Hf3Mo2Pt [P-3m1] by r²SCAN → formation energy from the elements -0.44 eV per atom